Simulation summary

Within diffusion Monte Carlo on cohesion (with LDA's fixed nodes, against r2SCAN), NaLi$_{2}$B$_{3}$C$_{3}$ [Pnma, orthorhombic] is found to have a DMC correction to the cohesive energy of -0.07 eV per atom.

MgTe$_{6}$O$_{13}$ [R$\bar{3}$, rhombohedral] was studied in diffusion Monte Carlo on cohesion (with LDA's fixed nodes, against r2SCAN), where its DMC correction to the cohesive energy equals -0.22 eV per atom.

Within diffusion Monte Carlo on cohesion (with LDA's fixed nodes, against r2SCAN), Ca3BN3 [P4/mmm] is found to have a DMC correction to the cohesive energy of -0.21 eV per atom.

Within diffusion Monte Carlo on cohesion (with LDA's fixed nodes, against r2SCAN+rVV10), barite-type barium fluoroberyllate is found to have a DMC correction to the cohesive energy of -0.25 eV per atom.

Within diffusion Monte Carlo on cohesion (with LDA's fixed nodes, against r2SCAN), painite (CaAl$_{9}$ZrO$_{15}$(BO$_{3}$)) is found to have a DMC correction to the cohesive energy of 0.00 eV per atom.